Calculated properties

At the r2SCAN+rVV10 level, CsCuS4 (cesium copper sulfide) [P2_12_12_1] (absolute temperature 300 K) shows a single-grain lattice thermal conductivity κl (a axis, 100 nm grain) of 1.2 W/m·K, a lattice thermal conductivity κL of an individual 100 nm crystallite along the b axis of 0.45 W/m·K and an intragrain lattice thermal conductivity along c for a grain size of 100 nm of 0.41 W/m·K.